First-principles data

With r²SCAN with HSE06 band edges, we obtain for a gold-on-barium antisite in BaSr4Au2O8 (I4/mmm) (remark: further charges may be stable) a zero-phonon line for electron capture in charge state 0 of 1.56 eV, a dFC (electron capture, initial charge state 0) of 0.49 eV, an average phonon energy for electron capture in charge state 0 of 56 meV, a HR factor S, lower limit (e⁻ capture, charge state 0) of 8.7, a configuration-coordinate crossing-point barrier for electron capture by the 0 charge state of 0.60 eV and a luminescence band maximum for radiative capture of an electron by the defect with charge 0 of 1.08 eV. Calculations on an arsenic-on-nitrogen antisite in Mg2AsN3 (Cmc21) (site 8b at 0.15 0.19 0.41) with r²SCAN with HSE06 band edges (remark: further charges may be stable) yield a zero-phonon line for electron capture in charge state +1 of 2.97 eV, a dFC (electron capture, initial charge state +1) of 0.54 eV, an average phonon energy for electron capture in charge state +1 of 62 meV, a HR factor S, lower limit (e⁻ capture, charge state +1) of 8.7, a configuration-coordinate crossing-point barrier for electron capture by the +1 charge state of 2.72 eV and a luminescence band maximum for radiative capture of an electron by the defect with charge +1 of 2.43 eV. Calculations on P on N's site in alpha-Si3N4 (P31c) (site 6c at 0.0 0.69 0.04) with r²SCAN with HSE06 band edges yield a zero-phonon line (ZPL) for hole capture at q = -2 of 4.67 eV, a Franck–Condon relaxation energy on hole trapping by the -2 charge state of 1.46 eV, a mean phonon energy of the q → q + 1 hole-capture transition with q = -2 of 82 meV, a classical barrier height Eb for nonradiative h⁺ capture at q = -2 of 1.78 eV, a photoluminescence peak energy for radiative recombination of a valence-band hole with the defect in charge state -2 of 3.22 eV and an emission linewidth at room temperature for hole capture by the -2 charge state of 0.85 eV. With r²SCAN with HSE06 band edges, we obtain for interstitial S in ZnP2S6 (C2/c) (remark: further charges may be stable) a zero-phonon line (ZPL) for hole capture at q = -1 of 2.27 eV, a Franck–Condon relaxation energy on hole trapping by the -1 charge state of 0.89 eV, a mean phonon energy of the q → q + 1 hole-capture transition with q = -1 of 25 meV, a HR factor S, lower limit (h⁺ capture, charge state -1) of 34.9, a classical barrier height Eb for nonradiative h⁺ capture at q = -1 of 0.54 eV and a photoluminescence peak energy for radiative recombination of a valence-band hole with the defect in charge state -1 of 1.38 eV. Calculations on Ni on Hf's site in orthorhombic-I HfO2 (Pbca) with DFT-HSE06 yield a zero-phonon line for electron capture in charge state -1 of 4.66 eV, a dFC (electron capture, initial charge state -1) of 1.05 eV, an average phonon energy for electron capture in charge state -1 of 60 meV, a HR factor S, lower limit (e⁻ capture, charge state -1) of 17.4, a configuration-coordinate crossing-point barrier for electron capture by the -1 charge state of 3.12 eV and a luminescence band maximum for radiative capture of an electron by the defect with charge -1 of 3.61 eV. Calculations on a substitutional nitrogen impurity at the oxygen site in HoAl3(BO3)4 (R32) (site 9e at 0.59 0 0.5) with r²SCAN with HSE06 band edges (remark: further charges may be stable) yield a zero-phonon line for electron capture in charge state 0 of 4.63 eV, a dFC (electron capture, initial charge state 0) of 1.46 eV, an average phonon energy for electron capture in charge state 0 of 96 meV, a configuration-coordinate crossing-point barrier for electron capture by the 0 charge state of 1.72 eV, a luminescence band maximum for radiative capture of an electron by the defect with charge 0 of 3.17 eV and a photoluminescence linewidth at room temperature for recombination of a conduction-band electron with the defect in charge state 0 of 0.90 eV. Calculations on K vacancy in KMgP3O9 (P-6c2) with r²SCAN with HSE06 band edges (remark: further charges may be stable) yield a zero-phonon line for electron capture in charge state 0 of 5.38 eV, a dFC (electron capture, initial charge state 0) of 1.45 eV, an average phonon energy for electron capture in charge state 0 of 91 meV, a HR factor S, lower limit (e⁻ capture, charge state 0) of 15.9, a configuration-coordinate crossing-point barrier for electron capture by the 0 charge state of 2.66 eV and a luminescence band maximum for radiative capture of an electron by the defect with charge 0 of 3.93 eV. Calculations on a substitutional oxygen impurity at the arsenic site in Ba2MgAs2 (Cmc21) (site 4a at 0 0.17 0.71) with r²SCAN+rVV10 with HSE06 band edges yield a zero-phonon line (ZPL) for hole capture at q = 0 of 1.27 eV, a Franck–Condon relaxation energy on hole trapping by the 0 charge state of 0.31 eV, a mean phonon energy of the q → q + 1 hole-capture transition with q = 0 of 24 meV, a HR factor S, lower limit (h⁺ capture, charge state 0) of 12.6, a classical barrier height Eb for nonradiative h⁺ capture at q = 0 of 0.74 eV and a photoluminescence peak energy for radiative recombination of a valence-band hole with the defect in charge state 0 of 0.96 eV. With r²SCAN with HSE06 band edges, we obtain for a substitutional gadolinium impurity at the zinc site in ZnBe2Se3 (Cc) a zero-phonon line (ZPL) for hole capture at q = 0 of 2.80 eV, a Franck–Condon relaxation energy on hole trapping by the 0 charge state of 0.18 eV, a mean phonon energy of the q → q + 1 hole-capture transition with q = 0 of 45 meV, a HR factor S, lower limit (h⁺ capture, charge state 0) of 4.1, a classical barrier height Eb for nonradiative h⁺ capture at q = 0 of 9.36 eV and a photoluminescence peak energy for radiative recombination of a valence-band hole with the defect in charge state 0 of 2.62 eV. With r²SCAN with HSE06 band edges, we obtain for the oxygen self-interstitial in SrLa2O4 (Fd-3m) a zero-phonon line (ZPL) for hole capture at q = -1 of 2.65 eV, a Franck–Condon relaxation energy on hole trapping by the -1 charge state of 2.12 eV, a mean phonon energy of the q → q + 1 hole-capture transition with q = -1 of 26 meV, a HR factor S, lower limit (h⁺ capture, charge state -1) of 81.9 and a classical barrier height Eb for nonradiative h⁺ capture at q = -1 of 0.03 eV. With r²SCAN with HSE06 band edges, we obtain for Rh vacancy in HgRh2Se4 (Fd-3m) a zero-phonon line for electron capture in charge state +1 of 0.54 eV and a dFC (electron capture, initial charge state +1) of 0.58 eV.